{"formula": "m-zirconia", "case": "O-site F neighboring O-site N", "xc": "PBE0", "trap level Et − Ev (3+/0) [eV]": 2.02, "trap level Et − Ev (0/−) [eV]": 5.60}
{"formula": "monoclinic NaUGeO5", "sg": "C2/c, monoclinic", "xc": "DFT-HSE06", "largest magnitude of the magnetisation integrated over one U-centred atomic sphere [μ_B]": 0.88}
{"formula": "rhombohedral Sc4Cu3In", "sg": "R-3m, rhombohedral", "xc": "DFT-r2SCAN", "⟨q_Bader⟩(Sc) [e]": 1.47, "⟨q_Bader⟩(Cu) [e]": -1.51, "⟨q_Bader⟩(In) [e]": -1.37}
{"formula": "orthorhombic C4H7ClN2Na2O4S", "sg": "Imma, orthorhombic", "xc": "DFT-HSE06", "calculated min. direct gap [eV]": 3.85, "calculated band gap including spin-orbit coupling [eV]": 3.85}
{"formula": "spinel nickel germanate", "case": "(001) biaxial strain, ε = +1%", "xc": "PET-OMat-S (machine-learned potential)", "energy relative to the unstrained structure [meV per atom]": 1.713, "average in-plane stress (σxx + σyy)/2 (tensile > 0) [GPa]": 2.610}
{"formula": "amorphous Ni24W76", "xc": "DFT-r2SCAN", "remark": "a learned potential made the glass; some cells are partly ordered; not converged", "absolute thermoelectric power at 300 K [μV K⁻¹]": 0.9}
{"formula": "monoclinic Ag2NaInBr4", "sg": "P2/m, monoclinic", "case": "in the unit cell of K2NaInBr4", "xc": "DFT-HSE06", "lowest zone-center optical phonon frequency (negative if imaginary) [cm⁻¹]": -63.17}
{"formula": "Th2In", "sg": "I4/mcm", "case": "(001) surface", "xc": "DFT-r2SCAN", "specific surface energy [J m-2]": 1.19}
{"formula": "WMoTe4", "sg": "Amm2", "xc": "BEEF-vdW", "calculated lowest direct bandgap [eV]": 1.016}
{"formula": "monoclinic In4TeSeS2", "sg": "Cm, monoclinic", "xc": "HLE17", "calculated band-gap energy [eV]": 0.99}
{"formula": "AgGaAl4S8", "sg": "P-42m", "case": "at 600 K", "xc": "DFT-r2SCAN", "κL,a [W/(m K)]": 2.3, "b-axis lattice thermal conductivity [W/(m K)]": 2.3, "c-axis lattice thermal conductivity [W/(m K)]": 0.47}
{"formula": "hexagonal RbNaS", "sg": "P-6m2, hexagonal", "xc": "SCAN+rVV10", "me* [m_0]": 0.31}
{"formula": "trigonal BiGaTeO6", "sg": "P312, trigonal", "case": "neutral Te monovacancy, under tellurium-rich conditions", "xc": "DFT-r2SCAN", "ΔM_net [μ_B]": 0.0}
{"formula": "orthorhombic Cd3SeS2", "sg": "Fdd2, orthorhombic", "case": "S on the Cd site, Wyckoff 16b, (x, y, z) = (0.01, 0.08, 0.5)", "xc": "r2SCAN+rVV10 with HSE06 band edges", "number of unpaired electrons in the +2 charge state": 0.00, "number of unpaired electrons in the +1 charge state": 1, "number of unpaired electrons in the 0 charge state": 0.00, "number of unpaired electrons in the -1 charge state": 1, "number of unpaired electrons in the -2 charge state": 0.00}
{"formula": "monoclinic Mo8P5", "sg": "Pm, monoclinic", "xc": "DFT-r2SCAN", "shear modulus G [GPa]": 120, "E [GPa]": 308, "Poisson ratio (ν)": 0.29, "density ρ [g/cm^3]": 8.25, "B [GPa]": 244, "AU": 0.43}
{"formula": "P-3c1 Mg4Ta2O9(0001)/Pnma germanium selenide (100)", "xc": "r2SCAN+rVV10", "work of separation [J m-2]": 0.564, "d_min (film–substrate) [angstrom]": 2.74, "interface dipole (ID) [eV]": -0.201}
{"formula": "iron(110)/lanthanum aluminate (10−14) interface", "xc": "r2SCAN+rVV10", "remark": "this method failed a lab check: a work of adhesion's change between two substrates", "work of separation [J m-2]": 1.77, "work of adhesion Wad (at most 2γ_metal) [J m-2]": 1.77, "Young's contact angle [degrees]": 112}
{"formula": "monoclinic YInI6", "sg": "C2, monoclinic", "xc": "r2SCAN+rVV10", "⟨q_Bader⟩(Y) [e]": 1.98, "⟨q_Bader⟩(In) [e]": 1.23, "⟨q_Bader⟩(I) [e]": -0.54}
{"formula": "rhombohedral Mg7Rh4Sb7", "sg": "R3, rhombohedral", "case": "spin-unpolarized", "xc": "r2SCAN+rVV10", "density ρ [g/cm^3]": 5.94, "cohesive energy [eV per atom]": 3.58, "Fermi-level density of states [per eV per atom]": 0.476}
{"formula": "Ta7Co6 μ phase", "xc": "DFT-r2SCAN", "⟨q_Bader⟩(Ta) [e]": 0.67, "⟨q_Bader⟩(Co) [e]": -0.78}
{"formula": "cubic HfMnRuRh", "sg": "F-43m, cubic", "xc": "OFR2", "electronic density of states near the Fermi level (within about 0.2 eV) [states/eV per atom]": 0.680, "avg. Fermi velocity vF [10⁵ m/s]": 2.559, "spin polarization near the Fermi level [%]": 71.64, "maximum spin magnetic moment on a single atom [μ_B]": 3.691}
{"formula": "monoclinic Li4Ca3Si2N6", "sg": "C2/m, monoclinic", "case": "at T = 600 K", "xc": "DFT-r2SCAN", "lattice contribution to the thermal conductivity [W/(m K)]": 2.5, "isotope-pure lattice thermal conductivity (LTC) [W/(m K)]": 2.5, "phonon thermal conductivity κph in grains of size 100 nm [W/(m K)]": 2.3, "lattice thermal diffusivity αL [mm²/s]": 0.73, "isochoric heat capacity Cv [MJ/(m³ K)]": 3.36, "anharmonic linewidth/frequency (heat-capacity-weighted, %)": 5.1}
{"formula": "V2ZnC", "sg": "R3m", "xc": "DFT-r2SCAN", "spectral reflectance R(λ) at 450 nm [%]": 50, "spectral reflectance R(λ) at 550 nm [%]": 54, "spectral reflectance R(λ) at 633 nm [%]": 51, "spectral reflectance R(λ) at 650 nm [%]": 53}
{"formula": "triclinic C4H8N10O2", "sg": "P-1, triclinic", "xc": "r2SCAN+rVV10", "convex hull distance ΔE_hull [meV per atom]": 317, "cohesive energy [eV per atom]": 4.38, "density ρ [g/cm^3]": 1.77}
{"formula": "rhombohedral CoIr3", "sg": "R-3m, rhombohedral", "xc": "DFT-r2SCAN", "⟨q_Bader⟩(Co) [e]": 0.42, "⟨q_Bader⟩(Ir) [e]": -0.14}
{"formula": "hexagonal cadmium sulfide", "sg": "P6_3mc, hexagonal", "experiment": "CdS (phase not stated): cohesive energy 128 kcal/mol; CdS (wurtzite, zincblende): density 4.82 g/cm³ (300 K)", "xc": "r2SCAN+rVV10", "convex hull distance ΔE_hull [meV per atom]": 0.0, "cohesive energy [eV per atom]": 2.99, "density ρ [g/cm^3]": 4.79}
{"formula": "amorphous O0.6Al0.4", "case": "Al-site Ag, site-to-site average", "xc": "DFT-HSE06", "remark": "this method missed its lab check; a learned potential made the glass", "vertical trap level above the valence band edge for q = 0 → -1 [eV]": 3.40, "E_CBM − ε_vert(0→-1) [eV]": 2.06, "vertical trap level above the valence band edge for q = -1 → 0 [eV]": 0.55, "E_CBM − ε_vert(-1→0) [eV]": 4.87, "vertical trap level above the valence band edge for q = -1 → -2 [eV]": 4.36, "E_CBM − ε_vert(-1→-2) [eV]": 1.10}
{"formula": "Pd6Sn2Se", "sg": "P-62m", "xc": "DFT-r2SCAN", "stiffness coefficient c11 [GPa]": 203, "stiffness coefficient c12 [GPa]": 143, "stiffness coefficient c13 [GPa]": 118, "stiffness coefficient c33 [GPa]": 142, "stiffness coefficient c44 [GPa]": 44.8}
{"formula": "trigonal RbKZn2P2", "sg": "P-3m1, trigonal", "xc": "DFT-HSE06", "mean atomic volume [Å^3/atom]": 25.6}
{"formula": "monoclinic Sr2Pd3Bi2", "sg": "C2/m, monoclinic", "xc": "r2SCAN+rVV10", "stiffness coefficient c11 [GPa]": 93.5, "stiffness coefficient c12 [GPa]": 63.0, "stiffness coefficient c13 [GPa]": 37.5, "stiffness coefficient c22 [GPa]": 96.5, "stiffness coefficient c23 [GPa]": 48.0, "stiffness coefficient c33 [GPa]": 116}
{"formula": "Zn6Se5O", "sg": "Pm", "xc": "SOGGA", "E_form [eV per atom]": -0.67}
{"formula": "GdYRu2Si4", "sg": "Pm", "xc": "DFT-r2SCAN", "E_form [eV per atom]": -0.89}